Crystal & Space group & System & Method & Result \\
\hline
KV6O11 & P21 & - & r2SCAN+U shifted to the HSE06 gap & calculated offset of the absorption onset above the band gap 0.06 eV; direct absorption onset at α = 10 μm⁻¹ 1.73 eV; direct-transition absorption coefficient α(589 nm) 31 per μm; photovoltaic efficiency limit of a 0.5 μm film from direct optical transitions 28.7 % \\
ZnNiGeO₄ & #91 & 300 K & r2SCAN+U & cubic-to-harmonic force ratio in percent at classical thermal displacements 14; 4ph percentage of the scattering rate of heat-carrying modes 3; tunnelling contribution as a percentage of thermal conductivity 2 \\
Sc5ZrN4 & C2/m & - & r2SCAN meta-GGA & σ_abs/V for a small spherical nanoparticle in water at λ = 400–700 nm 28 μm²/μm³; σ_abs/V for a small spherical nanoparticle in water at λ = 700–1350 nm 8.4 μm²/μm³ \\
Ba3ThSe5S2 & Imm2 & F on S's site & r2SCAN+rVV10 with HSE06 band edges & unpaired-spin count for q = +1 0.00; unpaired-spin count for q = 0 1; unpaired-spin count for q = -1 0.00 \\
Y₅TaRu₆ & #71 & - & r2SCAN meta-GGA & bulk modulus 135 GPa \\
La₂RhN₃ & #71 & - & r2SCAN meta-GGA & Tc using a Morel–Anderson pseudopotential μ* of 0.10 0.00 K; Tc using a Morel–Anderson pseudopotential μ* of 0.16 0.00 K \\
CaMg2CdO4 & Cmmm & - & r2SCAN+D3(BJ)-ATM & volume 11.6 A^3/atom \\
Na₂BeF₄ & #14 & - & r2SCAN meta-GGA & one-dimensional r.m.s. amplitude of vibration of sodium atoms at 298 K 0.124 angstrom; one-dimensional r.m.s. amplitude of vibration of beryllium atoms at 298 K 0.110 angstrom; one-dimensional r.m.s. amplitude of vibration of fluorine atoms at 298 K 0.130 angstrom \\